First-principles data

1. HfTaCo$_2$ (#225): r2SCAN shear modulus 71.3 GPa, Young's modulus 190 GPa
2. Lu$_3$Ni$_2$B$_2$C$_3$ (#139): r2SCAN net moment 0.0 μB per atom
3. Rb$_2$K$_3$Cu$_7$P$_4$ (#164): r2SCAN density 3.64 g/cm³, energy above competing phases 23 meV/atom, cohesive energy 3.14 eV/atom
4. beryllium telluride (#216), [111] axis strained uniaxially by -1%: GW (G0W0@PBE) calculated band gap 2.7 eV [measured: unstrained BeTe (F-43m): band gap 2.8 eV]
5. Hg6Si2O7 (C2/m): HSE06 calculated band gap 2.4 eV
6. Li$_2$VO$_3$ (#63): r2SCAN+U density 3.12 g/cm³, energy above competing phases 35 meV/atom
7. fluorite-type NbH2 (Fm-3m): PBEsol phonon-limited resistivity at 300 K along the best direction 11.38 μΩ cm, ratio of the highest to the lowest resistivity by direction 1.00, phonon-limited resistivity at 77 K by Ziman's formula 1.42 μΩ cm, rise of the phonon-limited resistivity with temperature at 300 K 0.39 % per K, Drude lifetime of the electrons at 300 K 11.8 fs, plasma energy in PBEsol 6.02 eV
8. KCuCl3 (P21/c): PBE density 2.42 g/cm³, energy above competing phases -11 meV/atom, cohesive energy 2.88 eV/atom [measured: density 2.86 g/cm³ (monoclinic)]
9. TlGe$_3$TeBr$_5$ (#156): HSE06 calculated least direct gap 0.65 eV
10. ordered PTa$_{0.5}$Nb$_{0.5}$O$_4$ (#71): HSE06 calculated band gap 0.0 eV
11. AgLuS$_2$ (#166): r2SCAN+rVV10 change of the mean refractive index with pressure 14.32 10⁻³ per GPa, largest stress-optic coefficient 109.2 per TPa, largest acousto-optic figure of merit for longitudinal sound 56.42 10⁻¹⁵ s³/kg
12. SnPtS$_4$ (#12): PBEsol (remark: doubtful: it includes the strain energy of another functional's geometry) energy of formation -0.4 eV per atom
13. Li2O (Fm-3m): PBEsol density 2.07 g/cm³ [measured: density 2.01 g/cm³ (298 K, theoretical density)]
14. SrMg$_6$Cd$_2$ (#123): r2SCAN energy of formation -0.1 eV per atom
15. Bi$_4$O$_7$ (#19): r2SCAN+rVV10 net moment 0.0 μB per atom
16. NaTiSb (#129), double counting: fixed, kelvin: 600: PBEsol+DMFT at 600 K with a fixed double counting, paramagnetic paramagnet's gap by DMFT 0.0 eV, mass enhancement by DMFT 1.8, electronic heat capacity coefficient γ by DMFT, per formula unit 18.6 mJ/(mol K²), paramagnet's largest lasting local moment along one axis by DMFT 0.8 μB, largest instantaneous local moment along one axis by DMFT 1.80 μB